First-principles data

GaAl2As3 (P3m1) was studied in PET-MAD-S 1.6 (machine-learned potential), where its volume of the unit cell (6 atoms) equals 137.3 Å³.

MoCo3 (P4/mmm) was studied in MACE-MPA-0 (machine-learned potential), where its conventional cell volume (Z = 2) equals 95.95 Å³ and its volume per atom equals 11.99 Å³.

MgHg6Se5Te2 (R3m) was studied in vdW-DF-cx, where its unit cell volume (hexagonal axes) equals 1323 Å³ and its number of formula units Z equals 3.

Within PET-OMat-S (machine-learned potential), Mg4CeNdSi4 (I4/mmm) is found to have a unit-cell volume (20 atoms) of 416.3 Å³.

Within r²SCAN, Rb3Sr5Ru4MoRe3O32 (P-4) is found to have a unit cell volume (48 atoms) of 759.8 Å³.

Within r²SCAN, Ag3SbTe4 (C2/m) is found to have a cell volume V (Z = 2) of 429.6 Å³.

Within GGA-PBEsol, Cd4ZnO5 (I4) is found to have a cell volume V of 246.0 Å³ and a number of atoms in the cell of 20.

InCr(BO3)2 (R-3) was studied in r2SCAN+U, where its volume of the conventional unit cell (hexagonal axes) equals 286.5 Å³, its number of atoms in the cell equals 30 and its volume per atom equals 9.550 Å³.

MgZnSSe (R3m) was studied in r2SCAN+SOC, where its volume of the conventional unit cell (hexagonal axes) equals 546.1 Å³ and its number of atoms in the cell equals 24.

Within PET-OMat-S (machine-learned potential), antifluorite Mg2Ge (Fm-3m) is found to have a unit cell volume (12 atoms) of 263.5 Å³.

vacancy-ordered double perovskite Rb2SnCl6 was studied in PET-MAD-S 1.6 (machine-learned potential), where its unit cell volume equals 1047 Å³, its number of atoms in the cell equals 36 and its volume per atom equals 29.09 Å³.

Ta2VN5 (Pnma) was studied in r²SCAN, where its unit cell volume (32 atoms) equals 391.0 Å³ and its volume per atom equals 12.22 Å³.

Li2MgNi (F-43m) was studied in r²SCAN, where its unit cell volume equals 237.1 Å³ and its number of atoms in the cell equals 16.

Within r²SCAN, Y2Zn4GaAl3 (P-4m2) is found to have a conventional cell volume of 181.8 Å³ and a number of formula units Z of 1.

Within GGA-PBEsol, CsTlO2 (R-3m) is found to have a volume of the conventional unit cell (hexagonal axes) of 216.0 Å³ and a number of formula units Z of 3.

Within GGA-PBEsol, Ba2LaNbO6 (Fm-3m) is found to have a volume of the conventional unit cell of 644.3 Å³ and a number of atoms in the cell of 40.

Y2TlGaO6 (R3) was studied in MACE-MPA-0 (machine-learned potential), where its volume of the conventional unit cell (hexagonal axes, Z = 3) equals 407.1 Å³.

Within r²SCAN, Ti3SnC (Cmcm) is found to have a volume of the conventional unit cell (20 atoms) of 308.4 Å³.

Within r2SCAN+rVV10, gamma-GeSe (P63mc) is found to have a unit cell volume of 189.7 Å³, a number of atoms in the cell of 8 and a volume per atom of 23.71 Å³.

W2CoPd2Si4 (P3m1) was studied in HSE06, where its volume of the unit cell equals 134.5 Å³, its number of atoms in the cell equals 9 and its volume per atom equals 14.95 Å³.

Within r2SCAN+D4, Al2SeSBr2 (P-1) is found to have a conventional cell volume (Z = 2) of 328.9 Å³.

Rb2ScInO4 (R-3m) was studied in r²SCAN, where its cell volume (hexagonal axes) equals 361.9 Å³, its number of formula units Z equals 3 and its volume per atom equals 15.08 Å³.

Cs4Mo2O7(O2) (P1) was studied in r2SCAN+U, where its unit-cell volume equals 1350 Å³, its number of atoms in the cell equals 60 and its volume per atom equals 22.50 Å³.

Within HSE06+D3, KO2 (Cmce) is found to have a conventional cell volume of 214.4 Å³ and a number of formula units Z of 4.

L12 FeNi3 (Pm-3m) was studied in r²SCAN, where its unit cell volume equals 43.40 Å³ and its number of atoms in the cell equals 4.

Within LDA, YSH (P63/mmc) is found to have a conventional cell volume of 85.51 Å³ and a number of atoms in the cell of 6.

Within r²SCAN, W2Mo9 (C2/m) is found to have a cell volume V of 346.3 Å³ and a number of atoms in the cell of 22.

W3Ag (Pm-3m) was studied in GGA-PBE, where its cell volume V equals 64.62 Å³, its number of atoms in the cell equals 4 and its volume per atom equals 16.16 Å³.

MnPd4Cd3 (P21/m) was studied in r²SCAN, where its unit-cell volume equals 262.9 Å³ and its number of formula units Z equals 2.

Within r²SCAN, YAgSSe (P21) is found to have a unit cell volume of 185.9 Å³ and a number of atoms in the cell of 8.

Cd2SSe (P-4m2) was studied in GGA-PBEsol, where its unit cell volume equals 105.0 Å³ and its number of formula units Z equals 1.

Within r²SCAN, AlYZn4 (P6/mmm) is found to have a unit-cell volume of 103.7 Å³, a number of atoms in the cell of 6 and a volume per atom of 17.28 Å³.